Simulation summary

zinc blende ZnS, substitutional Sb impurity at the S site (SbS) / DD-RSH-CAM / (+2/+1) CTL above the VBM: 0.56 eV / (+2/+1) CTL below the CBM: 3.52 eV / (+1/0) CTL above the VBM: 1.22 eV / (+1/0) CTL below the CBM: 2.87 eV
diamond (carbon), B-S pair (BC–SC) / r²SCAN / (+1/0) CTL above the VBM: 3.17 eV / (0/−1) CTL above the VBM: 4.26 eV
Ba2CaAl2P4 (C2/m), K on Ba's site / HSE / (0/−1) CTL above the VBM: 0.04 eV / (0/−1) CTL below the CBM: 0.97 eV
ZnInGeAs3 (Cm), Mg on In's site / HSE / (0/−1) CTL above the VBM: 0.05 eV / (0/−1) CTL below the CBM: 0.26 eV
orthorhombic antimony(III) selenide, Se vacancy (VSe), 4c site (0.21, 0.25, 0.31) / DD-RSH-CAM (remark: further charges may be stable) / (+2/0) CTL above the VBM: 1.00 eV / (+2/0) CTL below the CBM: 0.39 eV
4H-SiC (P63mc), Sc on Si's site next to Ti on Si's site / r²SCAN (remark: at or just beyond a band edge in HSE06) / (+1/0) CTL above the VBM: -0.25 eV
Sr4SeS3 (C2/m), substitutional N impurity at the Se site (NSe) / r²SCAN+rVV10 with HSE06 band edges / (+1/0) CTL above the VBM: 0.60 eV / (+1/0) CTL below the CBM: 2.68 eV / (0/−1) CTL above the VBM: 1.61 eV / (0/−1) CTL below the CBM: 1.67 eV
rutile SnO2 (P42/mnm), In on Sn's site next to In on Sn's site / r²SCAN / (−1/−2) CTL above the VBM: 0.43 eV
Ba2InTaO6 (Fm-3m), F on O's site / HSE (remark: further charges may be stable) / (+1/−1) CTL above the VBM: 4.90 eV / (+1/−1) CTL below the CBM: 0.98 eV
Ra2B5O9I (Pnn2), I vacancy (VI), 2b site (0, 0.5, -0.13) / HSE / (+1/0) CTL above the VBM: 3.58 eV / (+1/0) CTL below the CBM: 1.77 eV / (0/−1) CTL above the VBM: 5.08 eV / (0/−1) CTL below the CBM: 0.27 eV
InGaZnO4 (indium gallium zinc oxide) (P2/m), Li-vacancy pair (LiZn–VGa), alloy in an ordered configuration / HSE (remark: Li_Zn–v_Ga(0) can rearrange into a lower defect; the host may rearrange around Li_Zn–v_Ga(-1); Li_Zn–v_Ga can rearrange into a lower defect) / (0/−1) CTL above the VBM: 1.64 eV / (0/−1) CTL below the CBM: 1.34 eV
YWN3 (C2/c), Y vacancy (VY), at (0, 0.71, 0.25) on a 4e lattice site / HSE (remark: further charges may be stable) / (+3/+2) CTL above the VBM: 0.24 eV / (+3/+2) CTL below the CBM: 3.13 eV / (+2/+1) CTL above the VBM: 0.30 eV / (+2/+1) CTL below the CBM: 3.07 eV / (+1/−3) CTL above the VBM: 1.40 eV / (+1/−3) CTL below the CBM: 1.98 eV
half-Heusler YPdSb (F-43m), Y vacancy / HSE / (0/−1) CTL above the VBM: 0.01 eV / (0/−1) CTL below the CBM: 0.42 eV / (−1/−2) CTL above the VBM: 0.06 eV / (−1/−2) CTL below the CBM: 0.38 eV / (−2/−3) CTL above the VBM: 0.13 eV / (−2/−3) CTL below the CBM: 0.30 eV
RbH2PO2 (rubidium phosphinate) (Pnma), substitutional F impurity at the O site (FO) / r²SCAN with HSE06 band edges / (+1/−1) CTL above the VBM: 3.88 eV / (+1/−1) CTL below the CBM: 2.90 eV
CaSn2F6 (P-1), substitutional Sb impurity at the Sn site (SbSn), Wyckoff site 2i, x = 0.49, y = 0.24, z = 0.13 / r²SCAN+rVV10 with HSE06 band edges (remark: further charges may be stable) / (+1/−1) CTL above the VBM: 3.10 eV / (+1/−1) CTL below the CBM: 1.20 eV / (−1/−3) CTL above the VBM: 3.11 eV / (−1/−3) CTL below the CBM: 1.19 eV
amorphous AlSiO (atomic ratio Al:Si:O = 25:12.5:62.5), C in an interstitial position (C_i), average over sites / r²SCAN (remark: the same calculation in HSE06 failed its lab check; a learned potential made the glass) / (+2/+1) CTL above the VBM: 2.26 eV / (+1/0) CTL above the VBM: 1.72 eV / (0/−1) CTL above the VBM: 2.97 eV / (−1/−2) CTL above the VBM: 3.67 eV / (+2/0) CTL above the VBM: 1.99 eV / (0/−2) CTL above the VBM: 3.32 eV
Li3TlTiS4 (P-43m), Ti vacancy (VTi) / HSE (remark: further charges may be stable) / (+2/0) CTL above the VBM: 1.63 eV / (+2/0) CTL below the CBM: 1.98 eV / (0/−2) CTL above the VBM: 2.56 eV / (0/−2) CTL below the CBM: 1.04 eV / (−2/−4) CTL above the VBM: 3.50 eV / (−2/−4) CTL below the CBM: 0.10 eV
CsTmS2 (R-3m), Cs on the Tm site (CsTm) / r²SCAN+rVV10 with HSE06 band edges (remark: further charges may be stable; 4f levels left out) / (−1/−2) CTL above the VBM: 1.21 eV / (−1/−2) CTL below the CBM: 1.79 eV
Cs2HfF6 (caesium hexafluorohafnate) (P-3m1), substitutional Sc impurity at the Hf site (ScHf) / DD-RSH-CAM (remark: further charges may be stable) / (0/−1) CTL above the VBM: 4.78 eV / (0/−1) CTL below the CBM: 8.73 eV
guanajuatite (bismuth triselenide), substitutional Zr impurity at the Bi site (ZrBi), 4c site (0.01, 0.25, 0.17) / r²SCAN+rVV10 with HSE06 band edges / (+1/0) CTL above the VBM: 1.53 eV / (+1/0) CTL below the CBM: 0.00 eV
Au3NbTe4 (P-43m), substitutional F impurity at the Te site (FTe) / HSE / (+1/0) CTL above the VBM: 0.87 eV / (+1/0) CTL below the CBM: 0.70 eV / (0/−1) CTL above the VBM: 1.39 eV / (0/−1) CTL below the CBM: 0.19 eV
Ba2MgSi2O7 (dibarium magnesium disilicate) (P-421m), substitutional Li impurity at the Mg site (LiMg) / DD-RSH-CAM (remark: further charges may be stable) / (0/−1) CTL above the VBM: 2.80 eV / (0/−1) CTL below the CBM: 5.74 eV
perovskite strontium tin oxide (Pnma), O vacancy (VO), 4c site (0.49, 0.25, 0.57) / HSE (remark: further charges may be stable) / (+2/+1) CTL above the VBM: 2.60 eV / (+2/+1) CTL below the CBM: 0.93 eV / (+1/0) CTL above the VBM: 2.71 eV / (+1/0) CTL below the CBM: 0.82 eV
ZnTe (F-43m), Al on Zn's site next to interstitial H / r²SCAN / (+2/0) CTL above the VBM: 0.15 eV